K₅Nb(CN)₈ (I-4) was studied in DFT-r2SCAN (remark: has imaginary modes), where its ε∞ equals 2.88, its index of refraction equals 1.70, its linear birefringence equals 0.041, its normal-incidence reflectivity from ε∞ equals 0.067, its electronic polarizability equals 35.3 Å³ per formula unit and its highest polar longitudinal optical phonon frequency equals 2140 1/cm.

RbRuF₆ (R-3m) was studied in DFT-HSE06, where its ε∞ equals 2.28, its index of refraction equals 1.51, its linear birefringence equals 0.028, its normal-incidence reflectivity from ε∞ equals 0.041 and its electronic polarizability equals 9.25 Å³ per formula unit.

Within DFT-r2SCAN, Pr4O4Se3 (Amm2) is found to have an ε∞ of 7.17, an ionic part of the relative permittivity of 13.5, an index of refraction of 2.68, a linear birefringence of 1.117, a normal-incidence reflectivity from ε∞ of 0.208 and an electronic polarizability of 36.5 Å³ per formula unit.

NiTiTaO6 (P42nm) was studied in r2SCAN+U and HSE06, where its ε∞ equals 6.16, its ionic part of the relative permittivity equals 24.7, its index of refraction equals 2.48, its linear birefringence equals 0.373, its normal-incidence reflectivity from ε∞ equals 0.181 and its electronic polarizability equals 14.4 Å³ per formula unit.

Within DFT-r2SCAN, Bi₁₂GeO₂₀ (I23) is found to have an ε∞ of 5.68, an ionic part of the relative permittivity of 31.8, an index of refraction of 2.38, a linear birefringence of 0.000, a normal-incidence reflectivity from ε∞ of 0.167 and an electronic polarizability of 77.0 Å³ per formula unit. Experiment gives it a refractive index of 2.55.

Within DFT-r2SCAN, beta-CaAlF₅ is found to have an ε∞ of 1.97, an ionic part of the relative permittivity of 4.02, an index of refraction of 1.40, a linear birefringence of 0.006, a normal-incidence reflectivity from ε∞ of 0.028 and an electronic polarizability of 5.26 Å³ per formula unit.

Within r2SCAN+U and HSE06, Ga4V2O9 (P-3c1) is found to have an ε∞ of 4.30, an ionic part of the relative permittivity of 18.4, an index of refraction of 2.07, a linear birefringence of 0.071, a normal-incidence reflectivity from ε∞ of 0.122 and an electronic polarizability of 18.5 Å³ per formula unit.

Within DFT-HSE06, BaSi₂S₅ (Fd-3m) is found to have an ε∞ of 4.26, an index of refraction of 2.06, a linear birefringence of 0.000, a normal-incidence reflectivity from ε∞ of 0.121 and an electronic polarizability of 24.7 Å³ per formula unit.

BaUSi₂O₈ (Cmcm) was studied in DFT-HSE06, where its ε∞ equals 2.94, its index of refraction equals 1.71, its linear birefringence equals 0.017, its normal-incidence reflectivity from ε∞ equals 0.069 and its electronic polarizability equals 16.8 Å³ per formula unit.

AuRhF₆ (R-3) was studied in r2SCAN and HSE06, where its ε∞ equals 7.06, its ionic part of the relative permittivity equals 3.89, its index of refraction equals 2.66, its linear birefringence equals 0.279, its normal-incidence reflectivity from ε∞ equals 0.205 and its electronic polarizability equals 16.6 Å³ per formula unit.

La₄N₂Se₃ (C2/m) was studied in DFT-HSE06, where its ε∞ equals 6.49, its index of refraction equals 2.55, its linear birefringence equals 0.087, its normal-incidence reflectivity from ε∞ equals 0.190 and its electronic polarizability equals 35.3 Å³ per formula unit.

CsKNi(CN)4 (C2/c) was studied in DFT-r2SCAN, where its ε∞ equals 2.58, its ionic part of the relative permittivity equals 3.00, its index of refraction equals 1.61, its linear birefringence equals 0.198, its normal-incidence reflectivity from ε∞ equals 0.054 and its electronic polarizability equals 17.6 Å³ per formula unit.